Simulation summary

Mo₆SiGe [No. 200]
functional: GGA-PBEsol
near-Fermi-level density of states (DOS, window half-width ≈ 0.4 eV): 0.492 states/eV per atom
arithmetic mean of the Voigt and Reuss shear moduli: 133.7 GPa
Hill-averaged Young's modulus: 343.1 GPa
maximum zone-centre vibrational frequency of the computational cell: 321.9 cm⁻¹
Mo₃Si–Mo₃Ge mixing energy (Pm3̄n endmembers as reference): 1.619 meV/atom
Poisson's ratio from the Hill-averaged bulk and shear moduli: 0.283

Na₃PO₄ [No. 31]
functional: r²SCAN
static k value: 4.5

TaC [F-43m], +6.75% shear strain between [001] and [110]
functional: WC
near-Fermi-level density of states (DOS, window half-width ≈ 0.2 eV): 0.375 states/eV per atom
mean Fermi velocity ⟨vF⟩: 6.715 10⁵ m/s

ScAsTe [No. 129]
functional: r2SCAN+rVV10
computed electronic band gap: 0.00 eV

LaInSn2 [P4/mmm]
functional: r²SCAN
E_f: -0.59 eV per atom

BaH₂ [No. 129]
functional: r2SCAN+rVV10
pressure dependence of the mean index of refraction d⟨n⟩/dP: 18.20 10⁻³ per GPa
highest photoelastic stress coefficient: 3.87 per TPa
highest AO figure of merit for longitudinal acoustic waves: 8.70 10⁻¹⁵ s³/kg

RaCdBr₄ [No. 88]
functional: r2SCAN+rVV10
mass density: 5.10 g/cm^3
energy above the lowest-energy combination of other phases: 46 meV/atom
cohesive energy Ec: 3.22 eV per atom

rutile NiF2 [P42/mnm]
functional: r2SCAN+U
mass density: 4.80 g/cm^3
energy above the lowest-energy combination of other phases: -463 meV/atom
measured: density = 4.82 g/cm³ (rutile)

cubic Mg₂Sn, at 3 GPa
functional: r²SCAN
wavenumber of the lowest-lying optical phonon at the Brillouin zone centre (negative if imaginary): 214.1 cm⁻¹

Tl3B3S10 [P-1]
functional: r²SCAN
mass density: 4.45 g/cm^3
energy above the lowest-energy combination of other phases: 0 meV/atom
cohesive energy Ec: 3.83 eV per atom

CsHoTe₂ [No. 122]
functional: GGA-PBE
mass density: 4.43 g/cm^3
energy above the lowest-energy combination of other phases: 175 meV/atom

Dy₂Cu₂As [No. 194]
functional: r²SCAN
mass density: 8.47 g/cm^3
energy above the lowest-energy combination of other phases: 75 meV/atom
electronic density of states at the Fermi level N(EF): 0.55 per eV per atom

ZnSiP₂ [No. 160], O-on-P substitution (next to 1 Si and 3 Zn), 1 in 14
functional: SevenNet-0 (machine-learned potential)
substitutional energy: -2.78 eV

chalcopyrite AgAlTe₂
functional: HSE06@PBE
computed direct band gap: 2.011 eV
measured: band gap = 2.27 eV (chalcopyrite, 300 K)

AlB2-type ZrB₂ [No. 191]
functional: r²SCAN
E_f: -1.07 eV per atom
measured: formation enthalpy = -1.13 eV/atom (single crystal, 298.15 K)

BaSrTi₂O₆ [No. 8]
functional: HSE
computed electronic band gap: 3.84 eV
measured: Ba0.5Sr0.5TiO3 (alloy, Pm-3m): optical gap = 3.2 eV (film, spin-coated at 8000 rpm on Si, annealed at 850 C, Tauc plot from reflectance)

Si: silicon with 2 Sn added and 3 Si removed, structure 15a9cc
functional: PBEsol
E_rel (start = 0): -0.41 eV

Na₂Be(N₃)N [No. 41]
functional: r²SCAN
mass density: 2.20 g/cm^3
energy above the lowest-energy combination of other phases: 55 meV/atom
cohesive energy Ec: 3.93 eV per atom

Hf₃Ir [No. 121]
functional: r²SCAN
V/N: 20.1 Å³ per atom

MgPd₆Pb [No. 225]
functional: r²SCAN
room-temperature resistivity: 17.8 μΩ·cm

GaAlCl₆ [No. 149]
functional: r²SCAN
optical dielectric constant calculated with r2SCAN: 3.15

Li₈GeO₆ [No. 148]
functional: HSE
E_f: -1.92 eV per atom

Ba₂OICl [No. 12]
functional: HSE
computed Eg (direct): 4.62 eV

LaPdCd₂ [No. 63]
functional: r²SCAN
E_f: -0.64 eV per atom